AgAlCuPt (Pmmm, No. 47) was studied in r2SCAN meta-GGA, where its unit cell volume (Z = 1) equals 57.60 Å³ and its volume per atom equals 14.40 Å³.
PtTcCl6 (P-1) was studied in r²SCAN+rVV10, where its unit cell volume (Z = 1) equals 188.6 Å³.
KNaBa2B12Se2 (I-4m2) was studied in r2SCAN meta-GGA, where its unit cell volume (36 atoms) equals 545.0 Å³.
Al2Mn3Sn (P-3m1, No. 164) was studied in r2SCAN meta-GGA, where its unit cell volume (6 atoms) equals 91.11 Å³.
MgAl2As2Se2S2 (P-3m1) was studied in optB86b-vdW, where its unit cell volume equals 209.9 Å³ and its number of atoms in the cell equals 9.
S2Se4Sn3 (Cm, No. 8) was studied in PBE+D3(BJ), where its unit cell volume (18 atoms) equals 442.2 Å³ and its volume per atom equals 24.56 Å³.
CoGaRuTa (P-42m, No. 111) was studied in MACE-MPA-0 (machine-learned potential), where its unit cell volume (16 atoms) equals 224.5 Å³.
CGeSi10Sn4 (Pm, No. 6) was studied in PET-OMAD-S (machine-learned potential), where its unit cell volume equals 351.1 Å³ and its number of formula units Z equals 1.
Within HSE06+D3, C4Cl3CoO4Si (R3) is found to have a unit cell volume (hexagonal axes) of 779.4 Å³ and a number of formula units Z of 3.
BaAl2GaSi (I4mm) was studied in LDA+U, where its unit cell volume equals 207.6 Å³ and its number of formula units Z equals 2.
CsCu2I3 (Cmcm, No. 63) was studied in DFT (PBEsol), where its unit cell volume (24 atoms) equals 828.3 Å³ and its volume per atom equals 34.51 Å³.
Ag5Au5Pt2 (C2/m, No. 12) was studied in r2SCAN meta-GGA, where its unit cell volume (24 atoms) equals 407.0 Å³.
AgAlTe3Zn (C2221, No. 20) was studied in r²SCAN+rVV10, where its unit cell volume equals 709.0 Å³, its number of formula units Z equals 4 and its volume per atom equals 29.54 Å³.
Within r2SCAN meta-GGA, NbWB2 (Amm2) is found to have a unit cell volume of 86.56 Å³ and a number of formula units Z of 2.
Within PET-OMAD-S (machine-learned potential), Al3In2N3P2 (R3m, No. 160) is found to have a unit cell volume (hexagonal axes, Z = 3) of 473.9 Å³.
CuNa2S4Ta (I-42m, No. 121) was studied in HSEsol, where its unit cell volume equals 377.6 Å³ and its number of atoms in the cell equals 16.
Within HSE06 hybrid DFT, HfW2O8 (P213) is found to have a unit cell volume (44 atoms) of 772.2 Å³.
Within r2SCAN meta-GGA, InGaN2 (P-4m2) is found to have a unit cell volume (4 atoms) of 53.68 Å³.
Ba2Rh2Zn (R-3m) was studied in r2SCAN meta-GGA, where its unit cell volume (hexagonal axes) equals 497.7 Å³ and its number of formula units Z equals 3.
La5Si3 (I4/mcm, No. 140) was studied in B3LYP, where its unit cell volume (Z = 4) equals 941.8 Å³.
Within r2SCAN meta-GGA, Sc2Cu2Sn (P4/mbm) is found to have a unit cell volume (10 atoms) of 178.2 Å³.
Within rev-vdW-DF2, V2Mo2SSe7 (P3m1) is found to have a unit cell volume (12 atoms) of 238.8 Å³.
Within optB86b-vdW, NaSmP2S6 (P21/c) is found to have a unit cell volume (Z = 4) of 866.0 Å³.
Al3As3GaSb (Cm, No. 8) was studied in PET-OMAD-S (machine-learned potential), where its unit cell volume (16 atoms) equals 387.8 Å³ and its volume per atom equals 24.24 Å³.